Calculated properties

Yb6LuScO2 (Fm-3m) was studied in r2SCAN meta-GGA (remark: doubtful), where its cell volume (40 atoms) equals 931.0 Å³.